We ran the study of a defect in DD-RSH-CAM (with r2SCAN's lattice and size correction) on interstitial H in Sm6Ge2RuS14 (P3) (remark: 4f levels left out) and found that its DD-RSH-CAM donor transition level below the conduction band minimum is 1.30 eV, its acceptor charge transition level (CTL) of the defect above EV in DD-RSH-CAM is 1.33 eV, its min(ET − EV, EC − ET) for the deepest defect level in DD-RSH-CAM is 1.30 eV and its formation energy of interstitial H⁺ with the Fermi level at the valence band maximum (DD-RSH-CAM, H2 gas reference) is 0.31 eV.
We ran the study of a defect in DD-RSH-CAM (on r2SCAN+rVV10's structures) on the C_i defect in S3Sb16Se21 (P-1) and found that its DD-RSH-CAM donor transition level below the conduction band minimum is 0.74 eV, its acceptor charge transition level (CTL) of the defect above EV in DD-RSH-CAM is 0.83 eV and its min(ET − EV, EC − ET) for the deepest defect level in DD-RSH-CAM is 0.69 eV.